{"formula": "Ti5Zn4Al", "sg": "P4/mmm", "xc": "DFT (r2SCAN)", "unit cell volume (Z = 1) [Å³]": 155.2}
{"formula": "La3Cu4Al4", "sg": "I-43m", "xc": "DFT (PBEsol)", "volume of the unit cell [Å³]": 437.4, "number of atoms in the cell": 22, "volume per atom [Å³]": 19.88}
{"formula": "CsRh6Al4As2", "sg": "P4/mmm", "xc": "DFT (r2SCAN)", "unit-cell volume (13 atoms) [Å³]": 227.2}
{"formula": "Zn2TiO4", "sg": "P4122", "xc": "DFT (PBEsol)", "unit-cell volume (Z = 4) [Å³]": 301.4, "volume per atom [Å³]": 10.76}
{"formula": "InGa3NAs3", "sg": "Pmm2", "xc": "PET-OMAD-S+D3(BJ) (machine-learned potential)", "volume of the conventional unit cell [Å³]": 160.2, "number of atoms in the cell": 8}
{"formula": "C2H6IP", "sg": "Pbca", "xc": "HSE06+D3", "unit cell volume [Å³]": 1127, "number of formula units Z": 8}
{"formula": "intermetallic ScInSn", "sg": "Cmcm", "xc": "DFT (r2SCAN)", "unit-cell volume [Å³]": 278.3, "number of atoms in the cell": 12}
{"formula": "mercury cadmium telluride (HgCdTe2)", "sg": "R32", "xc": "r2SCAN+rVV10", "volume of the unit cell (hexagonal axes) [Å³]": 1566, "number of formula units Z": 9, "volume per atom [Å³]": 43.49}
{"formula": "intermetallic SrAu3Ga2", "sg": "P6/mmm", "xc": "SCAN", "unit cell volume (6 atoms) [Å³]": 119.9}
{"formula": "La3O4Te", "sg": "P4/mmm", "xc": "DFT (r2SCAN)", "volume of the unit cell [Å³]": 169.4, "number of atoms in the cell": 8}
{"formula": "SiGe", "sg": "P4122", "xc": "WC", "unit-cell volume (8 atoms) [Å³]": 171.4, "volume per atom [Å³]": 21.42}
{"formula": "vanadium hydride (V3H2)", "sg": "C2/m", "xc": "DFT (r2SCAN)", "conventional cell volume (Z = 2) [Å³]": 87.30}
{"formula": "ω-Zr", "sg": "P6/mmm", "xc": "DFT (r2SCAN)", "unit cell volume (3 atoms) [Å³]": 69.41}
{"formula": "BaSrTe2O6", "sg": "R-3", "xc": "rMS-RPBEl", "unit cell volume (hexagonal axes, 30 atoms) [Å³]": 619.3, "volume per atom [Å³]": 20.64}
{"formula": "intermetallic Hf5Zn2Ga", "sg": "I4/mmm", "xc": "hybrid DFT (HSE06)", "cell volume [Å³]": 308.2, "number of atoms in the cell": 16, "volume per atom [Å³]": 19.26}
{"formula": "sodium magnesium aluminum selenide (NaMg2AlSe4)", "sg": "I-42m", "xc": "DFT (r2SCAN)", "unit-cell volume [Å³]": 420.3, "number of formula units Z": 2, "volume per atom [Å³]": 26.27}
{"formula": "lithium yttrium selenide (LiYSe2)", "sg": "I41/amd", "xc": "HSEsol+SOC", "volume of the unit cell (Z = 4) [Å³]": 360.4, "volume per atom [Å³]": 22.52}
{"formula": "GaAl2BP4", "sg": "Imm2", "xc": "DFT (PBEsol)", "volume of the conventional unit cell [Å³]": 288.0, "number of atoms in the cell": 16}
{"formula": "silver magnesium chloride (Ag2MgCl6)", "sg": "P21/c", "xc": "r2SCAN+rVV10", "volume of the conventional unit cell (18 atoms) [Å³]": 414.4, "volume per atom [Å³]": 23.02}
{"formula": "barium thulium zinc oxide (BaTm2ZnO5)", "sg": "Pnma", "xc": "revPBE", "unit-cell volume [Å³]": 503.6, "number of atoms in the cell": 36}
{"formula": "Rb3BrI2", "sg": "P-3m1", "xc": "SevenNet-l3i5 (machine-learned potential)", "cell volume V (Z = 1) [Å³]": 296.8}
{"formula": "HfSiC2", "sg": "R3m", "xc": "AM05", "unit cell volume (hexagonal axes) [Å³]": 155.2, "number of atoms in the cell": 12}
{"formula": "BaThF6", "sg": "Fm-3m", "xc": "hybrid DFT (HSE06)", "unit cell volume (32 atoms) [Å³]": 902.9, "volume per atom [Å³]": 28.22}
{"formula": "lead palladium fluoride (PbPdF4)", "sg": "I4/mcm", "xc": "DFT (r2SCAN)", "volume of the conventional unit cell (Z = 4) [Å³]": 375.1}